Formula & Symmetry & Method & Remark & Result \\
\hline
rhombohedral InGaTi5Sb7 & #160 & GGA-PBEsol & another spin order may be lower & magnetic moment 1.49 μB/formula unit \\
Rb3W2O8 & C2/m & r²SCAN & the magnetic order is undecided & magnetic moment 1.00 μB/formula unit \\
hexagonal Y3GaN2 & #194 & r²SCAN & - & magnetic moment 0.00 μB/formula unit \\
HfIrAu & P63/mmc & GGA-PBE & - & magnetic moment 0.00 μB/formula unit \\
orthorhombic Fe2Ni2PdPt3 & #47 & r²SCAN & - & total magnetic moment 10.20 μB per formula unit \\
Sc7ZrN8 & Fm-3m & r²SCAN & - & net magnetic moment 0.00 μB per formula unit \\
orthorhombic TaFeGe & #62 & r²SCAN & - & total magnetic moment 0.00 μB/formula unit \\
tetragonal Rb3AlF6 & #87 & r²SCAN & - & total magnetic moment per formula unit 0.00 μB \\
MnInAl2 & P4/mmm & r²SCAN & - & magnetic moment 3.26 μB per formula unit \\
monoclinic Rb3CuAg2P2 & #12 & r²SCAN & - & net magnetic moment per formula unit 0.00 μB \\
tetragonal V3Mn2Co & #123 & optPBE-vdW & - & total spin moment 1.53 μB per formula unit \\
tetragonal Zn2GeTe4 & #82 & HSE & - & magnetic moment 0.00 μB per formula unit \\
orthorhombic calcium metaplumbate & #62 & r2SCAN+rVV10 & - & magnetic moment 0.00 μB per formula unit \\
trigonal KMnVO4 & #150 & r2SCAN+U & - & net magnetic moment 0.00 μB/formula unit \\
CdI2-type magnesium iodide & - & r2SCAN+rVV10 & - & magnetic moment 0.00 μB/formula unit \\
orthorhombic CsNb2Cl7 & #43 & HSE & - & magnetic moment per formula unit 0.00 μB \\
cubic KFeO3 & #221 & LDA (VWN) & - & magnetic moment 3.94 μB per formula unit \\
trigonal LaGaTeO6 & #163 & r²SCAN & - & magnetic moment 0.00 μB/formula unit \\
cubic TaFe4Cd & #216 & PBEsol+SOC & another spin order may be lower & total spin moment per formula unit 6.41 μB \\
AgPO3 & P21/c & r²SCAN & - & magnetic moment 0.00 μB/formula unit \\
tetragonal Mo4ZnB4 & #115 & r²SCAN & - & total spin moment 0.00 μB/formula unit \\
cubic HfFeRhGa & #216 & r²SCAN & - & net magnetic moment per formula unit 0.00 μB \\
tetragonal CuZn2GaTe4 & #121 & GGA-PBEsol & - & magnetic moment 0.00 μB per formula unit \\
orthorhombic Li2TaN2F & #59 & optB86b-vdW & - & total magnetic moment per formula unit 0.00 μB \\